formula, symmetry, system, theory, remark, result
ordered In1.75Ga0.25O3, #15, mobile electrons, HSE06 with spin–orbit coupling, -, maximum S²σ/τ at 300 K 2.0 ×10¹⁰ W/(m K² s); maximum S²σ/τ at 600 K 5.4 ×10¹⁰ W/(m K² s); maximum S²σ/τ at 900 K 9.8 ×10¹⁰ W/(m K² s)
ordered In0.5Al0.5P, #122, mobile electrons, HSE06 with spin–orbit coupling, -, highest power factor normalised by the relaxation time at 300 K with a Seebeck coefficient of magnitude no less than 100 microvolts per K 7.4 ×10¹⁰ W/(m K² s); highest power factor normalised by the relaxation time at 600 K with a Seebeck coefficient of magnitude no less than 100 microvolts per K 29 ×10¹⁰ W/(m K² s)
CdSiAsP, Cc, holes, r2SCAN with spin–orbit coupling, -, highest power factor normalised by the relaxation time at 300 K with a Seebeck coefficient of magnitude no less than 100 microvolts per K 8.8 ×10¹⁰ W/(m K² s)
LiNbWO6, P-421m, holes, r2SCAN with spin–orbit coupling, -, maximum S²σ/τ at 300 K 6.0 ×10¹⁰ W/(m K² s); maximum S²σ/τ at 600 K 12 ×10¹⁰ W/(m K² s); maximum S²σ/τ at 900 K 18 ×10¹⁰ W/(m K² s)
NaCl-type rubidium bromide, -, mobile electrons, r2SCAN with spin–orbit coupling, -, maximum S²σ/τ at 300 K 2.6 ×10¹⁰ W/(m K² s); maximum S²σ/τ at 600 K 7.1 ×10¹⁰ W/(m K² s); maximum S²σ/τ at 900 K 13 ×10¹⁰ W/(m K² s)
MgCd2O3, #164, hole carriers, r2SCAN with spin–orbit coupling, "The undoped crystal's own electrons and holes change the coefficient by 10 μV/K or more up to 10¹⁸ per cm³ at 900 K, and the second set's often at heavier doping and lower temperature too. Those values hang on the gap, and on giving electrons and holes the same relaxation time. r2SCAN usually makes a gap too narrow. HSE06 gives these bands a gap of 2.08 eV", maximum S²σ/τ at 300 K 84 ×10¹⁰ W/(m K² s); maximum S²σ/τ at 600 K 130 ×10¹⁰ W/(m K² s); maximum S²σ/τ at 900 K 150 ×10¹⁰ W/(m K² s)
ZnGa2GeN4, #121, hole carriers, r2SCAN with spin–orbit coupling, -, maximum S²σ/τ at 300 K 22 ×10¹⁰ W/(m K² s); maximum S²σ/τ at 600 K 60 ×10¹⁰ W/(m K² s); maximum S²σ/τ at 900 K 93 ×10¹⁰ W/(m K² s)
CaZnGe, #194, hole carriers, r2SCAN with spin–orbit coupling, "The undoped crystal's own electrons and holes change the coefficient by 10 μV/K or more up to 10²⁰ per cm³ at 300 K, up to 10²⁰ at 600 K and up to 10²⁰ at 900 K, and the second set's often at heavier doping and lower temperature too. Those values, of which some even have their sign reversed, hang on the overlap, and on giving electrons and holes the same relaxation time. r2SCAN can close a real gap. HSE06 gives these bands no gap", maximum S²σ/τ at 300 K 2.1 ×10¹⁰ W/(m K² s); maximum S²σ/τ at 600 K 6.0 ×10¹⁰ W/(m K² s); maximum S²σ/τ at 900 K 13 ×10¹⁰ W/(m K² s)
Sr2Si5N8, #31, hole carriers, HSE06 with spin–orbit coupling, -, maximum S²σ/τ at 300 K 9.9 ×10¹⁰ W/(m K² s); maximum S²σ/τ at 600 K 21 ×10¹⁰ W/(m K² s); maximum S²σ/τ at 900 K 28 ×10¹⁰ W/(m K² s)
Ge2TeSe, Pm, electrons, r2SCAN with spin–orbit coupling, "The undoped crystal's own electrons and holes change the coefficient by 10 μV/K or more up to 10¹⁸ per cm³ at 300 K, up to 10¹⁹ at 600 K and up to 10²⁰ at 900 K, and the second set's often at heavier doping and lower temperature too. Those values, of which some even have their sign reversed, hang on the gap, and on giving electrons and holes the same relaxation time. r2SCAN usually makes a gap too narrow. HSE06 gives these bands a gap of 0.11 eV", highest power factor normalised by the relaxation time at 300 K with a Seebeck coefficient of magnitude no less than 100 microvolts per K 6.4 ×10¹⁰ W/(m K² s); highest power factor normalised by the relaxation time at 600 K with a Seebeck coefficient of magnitude no less than 100 microvolts per K 19 ×10¹⁰ W/(m K² s)
PtSnSe4, #10, hole carriers, HSE06 with spin–orbit coupling, -, maximum S²σ/τ at 300 K 4.6 ×10¹⁰ W/(m K² s); maximum S²σ/τ at 600 K 13 ×10¹⁰ W/(m K² s); maximum S²σ/τ at 900 K 22 ×10¹⁰ W/(m K² s)
CaMgGe2O6, #15, mobile electrons, r2SCAN with spin–orbit coupling, -, maximum S²σ/τ at 300 K 2.6 ×10¹⁰ W/(m K² s); maximum S²σ/τ at 600 K 7.3 ×10¹⁰ W/(m K² s); maximum S²σ/τ at 900 K 13 ×10¹⁰ W/(m K² s)
Bi3O3(AsO4), #160, hole carriers, HSE06 with spin–orbit coupling, -, maximum S²σ/τ at 300 K 22 ×10¹⁰ W/(m K² s); maximum S²σ/τ at 600 K 38 ×10¹⁰ W/(m K² s); maximum S²σ/τ at 900 K 47 ×10¹⁰ W/(m K² s)
caesium metaborate, #167, mobile electrons, r2SCAN with spin–orbit coupling, -, maximum S²σ/τ at 300 K 3.1 ×10¹⁰ W/(m K² s); maximum S²σ/τ at 600 K 8.4 ×10¹⁰ W/(m K² s); maximum S²σ/τ at 900 K 15 ×10¹⁰ W/(m K² s)
CaAu2SnS4, #23, hole carriers, HSE06 with spin–orbit coupling, -, maximum S²σ/τ at 300 K 3.8 ×10¹⁰ W/(m K² s); maximum S²σ/τ at 600 K 9.9 ×10¹⁰ W/(m K² s); maximum S²σ/τ at 900 K 17 ×10¹⁰ W/(m K² s)
KAuSe2, #127, mobile electrons, r2SCAN with spin–orbit coupling, "The undoped crystal's own electrons and holes change the coefficient by 10 μV/K or more up to 10¹⁹ per cm³ at 900 K, and the second set's often at heavier doping and lower temperature too. Those values hang on the gap, and on giving electrons and holes the same relaxation time. r2SCAN usually makes a gap too narrow. HSE06 gives these bands a gap of 1.60 eV", maximum S²σ/τ at 300 K 45 ×10¹⁰ W/(m K² s); maximum S²σ/τ at 600 K 92 ×10¹⁰ W/(m K² s); maximum S²σ/τ at 900 K 120 ×10¹⁰ W/(m K² s)
GeSbS, #52, mobile electrons, HSE06 with spin–orbit coupling, -, maximum S²σ/τ at 300 K 14 ×10¹⁰ W/(m K² s); maximum S²σ/τ at 600 K 34 ×10¹⁰ W/(m K² s); maximum S²σ/τ at 900 K 47 ×10¹⁰ W/(m K² s)
scandium orthotantalate, #15, mobile electrons, HSE06 with spin–orbit coupling, -, maximum S²σ/τ at 300 K 13 ×10¹⁰ W/(m K² s); maximum S²σ/τ at 600 K 36 ×10¹⁰ W/(m K² s); maximum S²σ/τ at 900 K 48 ×10¹⁰ W/(m K² s)
ZnSb2, #14, mobile electrons, r2SCAN with spin–orbit coupling, "The undoped crystal's own electrons and holes change the coefficient by 10 μV/K or more up to 10¹⁸ per cm³ at 600 K and up to 10¹⁹ at 900 K, and the second set's often at heavier doping and lower temperature too. Those values hang on the gap, and on giving electrons and holes the same relaxation time. r2SCAN usually makes a gap too narrow. HSE06 gives these bands a gap of 0.80 eV", highest power factor normalised by the relaxation time at 300 K with a Seebeck coefficient of magnitude no less than 100 microvolts per K 10 ×10¹⁰ W/(m K² s)
BiGaSe3, #40, mobile electrons, HSE06 with spin–orbit coupling, -, maximum S²σ/τ at 300 K 6.2 ×10¹⁰ W/(m K² s); maximum S²σ/τ at 600 K 15 ×10¹⁰ W/(m K² s); maximum S²σ/τ at 900 K 22 ×10¹⁰ W/(m K² s)
Na2BaSi2O6, #4, hole carriers, HSE06 with spin–orbit coupling, -, maximum S²σ/τ at 300 K 8.2 ×10¹⁰ W/(m K² s); maximum S²σ/τ at 600 K 10 ×10¹⁰ W/(m K² s); maximum S²σ/τ at 900 K 12 ×10¹⁰ W/(m K² s)
ringwoodite (dimagnesium silicate), -, hole carriers, HSE06 with spin–orbit coupling, -, maximum S²σ/τ at 300 K 41 ×10¹⁰ W/(m K² s); maximum S²σ/τ at 600 K 53 ×10¹⁰ W/(m K² s); maximum S²σ/τ at 900 K 57 ×10¹⁰ W/(m K² s)
La2SiO4(CN2), P-1, holes, r2SCAN with spin–orbit coupling, -, maximum S²σ/τ at 300 K 12 ×10¹⁰ W/(m K² s); maximum S²σ/τ at 600 K 22 ×10¹⁰ W/(m K² s); maximum S²σ/τ at 900 K 30 ×10¹⁰ W/(m K² s)
cesium titanium(IV) chloride, #225, hole carriers, HSE06 with spin–orbit coupling, -, maximum S²σ/τ at 300 K 26 ×10¹⁰ W/(m K² s); maximum S²σ/τ at 600 K 42 ×10¹⁰ W/(m K² s); maximum S²σ/τ at 900 K 46 ×10¹⁰ W/(m K² s)